Calculated properties

r2SCAN meta-GGA predicts that SnMg₃Sc₄ in R3̄m has a net magnetic moment μ of 0.00 μB/atom.
r²SCAN+U predicts that wolframite-type MoNiO₄ in P2/c has a conduction-band effective mass of 2.40 m_0.
r2SCAN meta-GGA gives Ba2Sr2Au in P4/mmm (remark: metallic, and in good metals electrons carry most of the heat) a K/G of 1.95, a P-wave velocity VP of 2.63 km/s, a transverse elastic wave velocity vt of 1.45 km/s, an average speed of sound of 1.62 km/s, a θ_Debye of 130 K and a minimum lattice contribution to the thermal conductivity of 0.22 W/m·K.
r2SCAN meta-GGA predicts that Nb₂Sc in I4/mmm has a shear elastic modulus of 33.3 GPa, a Young's modulus of 90.2 GPa, a Poisson ratio of 0.36, a ρ of 6.35 g/cm^3, a bulk modulus (K) of 104 GPa and an AU of 2.0.
r²SCAN with HSE06 band edges predicts that C_{O} in γ-LiBO₂ has a trap level Et − Ev (4+/2+) of 1.43 eV, a trap depth Ec − Et (4+/2+) of 7.79 eV, a trap level Et − Ev (2+/1+) of 2.39 eV, a trap depth Ec − Et (2+/1+) of 6.82 eV, a trap level Et − Ev (1-/2-) of 6.29 eV and a trap depth Ec − Et (1-/2-) of 2.92 eV.
r²SCAN+rVV10 predicts that hole self-trapping in TmCsS₂ in R3̄m has a trap level above the valence band edge of 0.40 eV and a strain energy of the distorted lattice of 0.40 eV.
PET-OMAD-S (machine-learned potential) gives InPO₄ in I4₁/amd a Voigt–Reuss–Hill shear modulus of 62.34 GPa, an E_VRH of 164.1 GPa, an elastic stiffness coefficient c11 of 236.1 GPa, an elastic stiffness coefficient c12 of 41.34 GPa, an elastic stiffness coefficient c13 of 125.6 GPa and an elastic stiffness coefficient c33 of 384.4 GPa.
r²SCAN+U predicts that Bi2AlCrO6 in R3 (at 600 K) has a lattice component of thermal conductivity (κl) of 2.5 W/m·K, an isotopically pure lattice thermal conductivity of 2.5 W/m·K, a κL at 100 nm grain size of 2.0 W/m·K, a lattice thermal diffusivity (D_lat) of 0.73 mm²/s, an isochoric heat capacity Cv of 3.35 MJ/(m³ K) and an anharmonic linewidth/frequency (heat-capacity-weighted, %) of 7.9.
r²SCAN+U gives MnNbO3 in P-1 a ΔE to next VB (same spin) of 1.56 eV.
r2SCAN meta-GGA gives SnZrMg₆ in Amm2 a number of electrons per f.u. not assigned to any atom of 0.65.
r²SCAN+rVV10 gives NiAl(110) [Pm3̄m]/HfO₂(101̄) [P2₁/c] (remark: this method failed a lab check: work of separation) an ideal work of separation (W_sep) of 1.50 J/m^2.
r²SCAN+rVV10 predicts that InHfTe2 in P-3m1 has a bare Drude plasma energy of 3.82 eV, a smallest principal Drude plasma energy ħω_p of 3.23 eV, a ħω of the lowest plasmon of 15.22 eV, a −Re(ε)/Im(ε) at a wavelength of 633 nm of 0.09, a solar absorptance of an opaque sample of 56 % and a luminous transmittance T_lum for a 10 nm thin film of 51 %.